Simulation summary

Mg2BO3F (No. 62), native F interstitial, in the growth regime where the defect forms most readily
functional: r2SCAN with HSE06 band edges
remark: further charges may be stable
formation energy with Fermi level at valence band top (charge +1): 3.15 eV
formation energy with Fermi level at valence band top (charge 0): 2.80 eV
formation energy with Fermi level at valence band top (charge -1): 5.33 eV